First-principles data

DFT (r2SCAN) run on AuRhSe4 (space group No. 12) finished: distance to the convex hull = 96 meV atom⁻¹, E_coh per atom = 3.41 eV atom⁻¹, total density of states (TDOS) at EF = 0.10 per eV per atom, bare electronic specific heat coefficient γ = 1.44 mJ/(mol K²), density ρ = 8.02 g cm⁻³, formation energy with SOC = -0.250 eV atom⁻¹
DFT (r2SCAN) run on Rh2Cu3Zn3 (space group Pmmm) finished: distance to the convex hull = 9 meV atom⁻¹, E_coh per atom = 3.66 eV atom⁻¹, total density of states (TDOS) at EF = 0.26 per eV per atom, bare electronic specific heat coefficient γ = 4.96 mJ/(mol K²), density ρ = 9.69 g cm⁻³
PBEsol+DMFT run on Ru3CoNi2 (space group No. 8) finished: Sommerfeld parameter γ = 21.726 mJ/(mol K²)
r2SCAN+rVV10 run on BaAgAuSb2 (space group I-4m2) finished: distance to the convex hull = 63 meV atom⁻¹, E_coh per atom = 3.53 eV atom⁻¹, total density of states (TDOS) at EF = 0.25 per eV per atom, bare electronic specific heat coefficient γ = 2.90 mJ/(mol K²), density ρ = 8.45 g cm⁻³, formation energy with SOC = -0.572 eV atom⁻¹
r2SCAN+rVV10 run on TiF4 (space group No. 14) finished: lattice vibrational entropy at 50 K = 9.0 J/(mol K), lattice vibrational entropy at 100 K = 32.5 J/(mol K), lattice vibrational entropy at 200 K = 78.5 J/(mol K), lattice vibrational entropy at 298 K = 114.5 J/(mol K), lattice vibrational entropy at 600 K = 191.0 J/(mol K), lattice vibrational entropy at 1000 K = 252.0 J/(mol K) [measured: TiF4 (amorphous): standard entropy = 133.97 J/(mol K) (298 K)]
PET-OMat, harmonic, at constant volume, on a structure that the potential relaxed and DFT didn't run on Ga3CrTe6 (space group P-31m) finished: harmonic phonon heat capacity at 298 K calculated with a machine-learned potential = 241 J/(mol K)
DFT (r2SCAN) run on CoAsS (space group P213) finished: constant-volume heat capacity at 50 K = 6.0 J/(mol K), constant-volume heat capacity at 100 K = 27.3 J/(mol K), constant-volume heat capacity at 200 K = 54.9 J/(mol K), constant-volume heat capacity at 298 K = 64.5 J/(mol K), constant-volume heat capacity at 600 K = 72.0 J/(mol K), constant-volume heat capacity at 1000 K = 73.8 J/(mol K) [measured: CoAsS (cobaltite, Pca21): heat capacity = 68.7 J/(mol K)]
DFT (r2SCAN) run on Ti2Ni9Ga (space group No. 123) finished: distance to the convex hull = 1 meV atom⁻¹, E_coh per atom = 4.92 eV atom⁻¹, total density of states (TDOS) at EF = 0.45 per eV per atom, bare electronic specific heat coefficient γ = 12.7 mJ/(mol K²), density ρ = 8.52 g cm⁻³